{"formula": "HfAgGa2", "sg": "P4/mmm", "xc": "DFT (r2SCAN)", "bare intraband plasma frequency ħω_p [eV]": 5.42, "lowest principal unscreened plasma frequency [eV]": 5.00, "lowest plasmon excitation energy [eV]": 14.16, "solar absorptance αs (opaque) [%]": 42, "luminous transmittance T_lum for a 10 nm thin film [%]": 18, "width of the photon-energy range with hyperbolic dispersion [eV]": 0.00}
{"formula": "ZrCu4Ge2", "sg": "P42/mnm", "xc": "DFT (r2SCAN)", "bare intraband plasma frequency ħω_p [eV]": 4.01, "lowest principal unscreened plasma frequency [eV]": 3.92, "lowest plasmon excitation energy [eV]": 16.87, "solar absorptance αs (opaque) [%]": 43, "luminous transmittance T_lum for a 10 nm thin film [%]": 27, "width of the photon-energy range with hyperbolic dispersion [eV]": 0.00}
{"formula": "tetragonal ZrPd2Au", "sg": "I4/mmm", "xc": "DFT (r2SCAN)", "bare intraband plasma frequency ħω_p [eV]": 4.55, "lowest principal unscreened plasma frequency [eV]": 4.32, "lowest plasmon excitation energy [eV]": 11.87, "solar absorptance αs (opaque) [%]": 49, "luminous transmittance T_lum for a 10 nm thin film [%]": 17, "width of the photon-energy range with hyperbolic dispersion [eV]": 0.00}
{"formula": "tetragonal In15GaBi4", "sg": "P4/mmm", "xc": "r2SCAN+rVV10", "bare intraband plasma frequency ħω_p [eV]": 6.50, "lowest plasmon excitation energy [eV]": 11.30, "localized surface plasmon resonance quality factor −ε1/ε2 at 633 nm": 1.2, "solar absorptance αs (opaque) [%]": 15, "luminous transmittance T_lum for a 10 nm thin film [%]": 12, "width of the photon-energy range with hyperbolic dispersion [eV]": 0.00}
{"formula": "tetragonal Nb6WRh", "sg": "I4/mmm", "xc": "DFT (r2SCAN)", "bare intraband plasma frequency ħω_p [eV]": 5.48, "lowest principal unscreened plasma frequency [eV]": 4.41, "lowest plasmon excitation energy [eV]": 11.39, "localized surface plasmon resonance quality factor −ε1/ε2 at 633 nm": 0.32, "solar absorptance αs (opaque) [%]": 31, "luminous transmittance T_lum for a 10 nm thin film [%]": 16}
{"formula": "tetragonal V2MoPt", "sg": "P4/mmm", "xc": "DFT (r2SCAN)", "bare intraband plasma frequency ħω_p [eV]": 4.86, "lowest principal unscreened plasma frequency [eV]": 4.37, "lowest plasmon excitation energy [eV]": 11.18, "solar absorptance αs (opaque) [%]": 37, "luminous transmittance T_lum for a 10 nm thin film [%]": 13, "width of the photon-energy range with hyperbolic dispersion [eV]": 0.00}
{"formula": "tetragonal InSn2Bi", "sg": "I-42d", "xc": "r2SCAN+rVV10", "bare intraband plasma frequency ħω_p [eV]": 1.60, "lowest plasmon excitation energy [eV]": 12.15, "solar absorptance αs (opaque) [%]": 53, "luminous transmittance T_lum for a 10 nm thin film [%]": 26, "width of the photon-energy range with hyperbolic dispersion [eV]": 0.00, "average imaginary part of the interband relative permittivity (800–2500 nm)": 21}
{"formula": "LiZn13", "sg": "Fm-3c", "xc": "DFT (r2SCAN)", "bare intraband plasma frequency ħω_p [eV]": 3.85, "lowest plasmon excitation energy [eV]": 11.66, "localized surface plasmon resonance quality factor −ε1/ε2 at 633 nm": 0.44, "solar absorptance αs (opaque) [%]": 29, "luminous transmittance T_lum for a 10 nm thin film [%]": 10, "average imaginary part of the interband relative permittivity (800–2500 nm)": 59}